Q: What does r2SCAN+rVV10 shifted to the HSE06 gap give for TlSnBr3 (R3c)?
A: The direct-transition absorption onset at α = 1 × 10⁴ cm⁻¹ is 3.58 eV, the theoretical offset of the absorption onset above the band gap is 0.21 eV, the direct-transition absorption onset at α = 10 × 10⁴ cm⁻¹ is 3.67 eV, the direct-transition absorption coefficient α(589 nm) is 0.00 per μm and the photovoltaic efficiency limit of a 0.5 μm film from direct optical transitions is 0.9 %.